Simulation summary

[PBEsol] c-boron monophosphide, +0.75% biaxial strain in the (110) plane: crystal density = 2.966 g cm⁻³, nearest-neighbor distance averaged over all atoms = 1.962 angstrom, min. P–1NN distance = 1.962 angstrom, distance from P to its farthest first-shell neighbor = 1.970 angstrom, perpendicular strain ε_⊥ along the (110) normal = -0.191 % [expt.: unstrained BP (sphalerite, F-43m): density 2.97 g/cm³ (theoretical (X-ray) density)]
[r2SCAN] orthorhombic strontium aluminum thorium oxide SrAl2ThO6 [Pmma]: crystal density = 7.24 g cm⁻³, decomposition energy ΔE_d (compound minus competing phases) = 30 meV atom⁻¹, cohesive energy (E_coh) = 6.75 eV per atom